{"formula": "Al2MnNi", "sg": "P4/mmm, tetragonal", "xc": "PBE", "volume of the unit cell (Z = 1) [Å³]": 50.35, "volume per atom [Å³]": 12.59}
{"formula": "NbMo3", "sg": "P21/m", "xc": "PBEsol", "unit-cell volume (8 atoms) [Å³]": 129.4}
{"formula": "CaCoB", "sg": "P4/nmm", "xc": "r²SCAN+rVV10", "unit cell volume [Å³]": 101.5, "number of formula units Z": 2}
{"formula": "D019 Fe3Ge", "sg": "P63/mmc", "xc": "PBEsol", "unit cell volume [Å³]": 91.84, "number of atoms in the cell": 8}